DFT results

crystal & symmetry & case & method & result \\
\hline
K3Li2CuF8 & P-3m1 & - & r2SCAN & minimum Li–F interatomic distance 1.71 angstrom; minimum Cu–F interatomic distance 1.89 angstrom; minimum K–F interatomic distance 2.42 angstrom \\
trigonal ordered Pb$_{2}$ZnS$_{1.5}$Se$_{1.5}$ & P3m1 & - & MACE-MPA-0 (machine-learned potential) & E$_{f}$ -0.47 eV per atom \\
HfTe & P-6m2 & - & r2SCAN & plasma energy 0.92 eV; v$_{F}$,rms 2.90 ×10⁵ m/s; resistivity–mean free path product (ρλ) 206 ×10⁻¹⁶ Ω m²; ω$_{p}$,min 0.85 eV; ħω_p (max) 1.05 eV; figure of merit ρλ along the optimal transport axis 187 ×10⁻¹⁶ Ω m² \\
tetragonal lanthanum yttrium zirconium oxide (LaY$_{2}$ZrO) & P4/mmm & - & r2SCAN & average volume per atom 23.8 A^3/atom \\
zeta-Cu$_{10}$Sn$_{3}$ & P6$_{3}$/m & - & r2SCAN & calculated band gap including spin-orbit coupling 0.00 eV \\
triclinic Hf$_{7}$SiO$_{16}$ & P1 & Fe$_\text{Si}$ & the study of a defect (r²SCAN, against HSE06's band edges) & defect formation energy E$_{f}$ (E$_{F}$ at midgap, most favorable chemical potentials) -1.82 eV \\
BaYCuS3 & Cmcm & - & r²SCAN+SOC & thermoelectric power of the undoped crystal at 900 K -446 μV/K \\
MgBe2P2 & P-3m1 & - & TASK & excess of the minimum direct energy gap over E$_{g}$ (DFT, TASK functional) 1.75 eV \\